Co4PtNi (Pmm2) by PBEsol+DMFT → electronic specific heat coefficient 91.68 mJ/(mol K²)
Y2Fe3RuGe4 (C222) by PBEsol+DMFT → electronic specific heat coefficient 36.02 mJ/(mol K²)
δ′-dititanium nitride (Ti2N), +0.75% equibiaxial strain in (110) by PBEsol+DMFT → electronic specific heat coefficient 3.633 mJ/(mol K²)
MoCo2Pt, (100) film, about 7 Å thick by PBEsol+DMFT → electronic specific heat coefficient 28.348 mJ/(mol K²)
tetragonal Rh-Pd compound RhPd (I41/amd) by PBEsol+DMFT → electronic specific heat coefficient 10.326 mJ/(mol K²)
orthorhombic ordered HfTa0.5Nb0.5C2 (Cmmm) by PBEsol+DMFT → electronic specific heat coefficient 2.844 mJ/(mol K²)
orthorhombic barium vanadium sulfide(010) (BaVS3), t_film = 17.1 Å by PBEsol+DMFT → electronic specific heat coefficient 24.500 mJ/(mol K²)
tetragonal Rh-Ag-Ga compound Rh2AgGa2(100) (P4/mbm), t_film = 3.5 Å by PBEsol+DMFT → electronic specific heat coefficient 5.640 mJ/(mol K²)
tetragonal Ru-Co-Ni compound RuCo6Ni (P4/mmm) by PBEsol+DMFT → electronic specific heat coefficient 98.64 mJ/(mol K²)
tetragonal Ni-Ru compound NiRu (P4/mmm) by PBEsol+DMFT → electronic specific heat coefficient 6.870 mJ/(mol K²)
CaRuP (P4/nmm) by PBEsol+DMFT → electronic specific heat coefficient 5.967 mJ/(mol K²)
rhombohedral Ir-Co-Ru compound IrCo3Ru (R3m) by PBEsol+DMFT → electronic specific heat coefficient 40.450 mJ/(mol K²)
orthorhombic Hf-Mo compound HfMo5 (Cmmm) by PBEsol+DMFT → electronic specific heat coefficient 6.780 mJ/(mol K²)
tetragonal Mo3GeSi5 (I4mm), +2% (110) biaxial strain, out-of-plane dimension fixed by PBEsol+DMFT → electronic specific heat coefficient 1.935 mJ/(mol K²)
hexagonal Y-Sc-Ni-Ga compound YScNi4Ga2 (P-6m2) by PBEsol+DMFT → electronic specific heat coefficient 12.584 mJ/(mol K²)
infinite-layer LaNiO2, -2.4% equibiaxial strain in (001) by PBEsol+DMFT → electronic specific heat coefficient 16.340 mJ/(mol K²)